Computed values

Sr6Y2Al4O15 (space group C2), at 300 K by DFT-r2SCAN → phonon frequency below which 90% of the heat is carried for a grain size of 100 nm 430 1/cm
Ba2InO3Br (space group P4/nmm), at 300 K by DFT-r2SCAN → phonon frequency below which 50% of the heat is carried for a grain size of 100 nm 66 1/cm, phonon frequency below which 90% of the heat is carried for a grain size of 100 nm 339 1/cm
γ-MnO2 (space group C2/m), at 300 K by r²SCAN+U → phonon frequency below which 50% of the heat is carried for a grain size of 100 nm 181 1/cm, phonon frequency below which 90% of the heat is carried for a grain size of 100 nm 332 1/cm
K2Zr(IO3)6 (space group R-3), at 600 K by DFT-r2SCAN → phonon frequency below which 50% of the heat is carried for a grain size of 100 nm 41 1/cm, phonon frequency below which 90% of the heat is carried for a grain size of 100 nm 320 1/cm
MgMnO3 (space group R-3), at 600 K by r²SCAN+U → phonon frequency below which 50% of the heat is carried for a grain size of 100 nm 143 1/cm, phonon frequency below which 90% of the heat is carried for a grain size of 100 nm 334 1/cm
Ba3MnUS6 (space group R-3c), at 600 K by r²SCAN+rVV10 → phonon frequency below which 50% of the heat is carried for a grain size of 100 nm 44 1/cm, phonon frequency below which 90% of the heat is carried for a grain size of 100 nm 151 1/cm
Mg4Se3S (space group R3m), at 300 K by r²SCAN+rVV10 → phonon frequency below which 50% of the heat is carried for a grain size of 100 nm 74 1/cm, phonon frequency below which 90% of the heat is carried for a grain size of 100 nm 136 1/cm
CaAu2F8 (space group P4/mcc), at 300 K by DFT-r2SCAN → phonon frequency below which 50% of the heat is carried for a grain size of 100 nm 38 1/cm, phonon frequency below which 90% of the heat is carried for a grain size of 100 nm 216 1/cm
CaAl2Se2S2 (space group Cccm), at 300 K by DFT-r2SCAN → phonon frequency below which 50% of the heat is carried for a grain size of 100 nm 72 1/cm, phonon frequency below which 90% of the heat is carried for a grain size of 100 nm 390 1/cm
LiSiBO4 (space group I-4), at 300 K by DFT-r2SCAN → phonon frequency below which 50% of the heat is carried for a grain size of 100 nm 167 1/cm, phonon frequency below which 90% of the heat is carried for a grain size of 100 nm 328 1/cm
Co4MnSe8 (space group F-43m), at 600 K by DFT-r2SCAN → phonon frequency below which 50% of the heat is carried for a grain size of 100 nm 49 1/cm, phonon frequency below which 90% of the heat is carried for a grain size of 100 nm 105 1/cm
Nd4Si2O7Se3 (space group I41/amd), at 600 K by DFT-r2SCAN → phonon frequency below which 50% of the heat is carried for a grain size of 100 nm 54 1/cm, phonon frequency below which 90% of the heat is carried for a grain size of 100 nm 256 1/cm